DFT results

r²SCAN gives CaScPd6 (P4/mmm) a convex hull distance ΔE<sub>hull</sub> of 25 meV per atom, an atomisation energy per atom of 4.53 eV per atom, a density of states at the Fermi level of 0.73 per eV per atom, an unrenormalized Sommerfeld coefficient γ<sub>0</sub> of 13.76 mJ/(mol K²) and a density of 9.15 g/cm³.